Computed values

ZrNb (P21/m); SevenNet-l3i5 (machine-learned potential) (remark: doubtful: it relaxed to a cell whose proportions differ from the given one's by over 8%); conventional cell volume: 82.66 Å³; number of formula units Z: 2
B11 TiAg (P4/nmm); DFT-r2SCAN; conventional cell volume (4 atoms): 68.52 Å³; volume per atom: 17.13 Å³
zinc-blende SnC (F-43m); PET-OMAD-S (machine-learned potential); conventional cell volume: 127.5 Å³; number of formula units Z: 4
ZrTi3S5O3 (Amm2); DFT-PBEsol; conventional cell volume: 408.7 Å³; number of atoms in the cell: 24
Al3Tl2P3S3 (Pm); PET-OMAD-S+D3(BJ) (machine-learned potential); conventional cell volume (11 atoms): 247.2 Å³
Fe2OCl4 (P-1); r2SCANh; conventional cell volume (7 atoms): 182.6 Å³
BaRh2As (R-3m); DFT-PBEsol; conventional cell volume (hexagonal axes, 12 atoms): 257.9 Å³
In3GaP2Sb2 (C2); DFT-r2SCAN; conventional cell volume: 455.8 Å³; number of formula units Z: 2; volume per atom: 28.49 Å³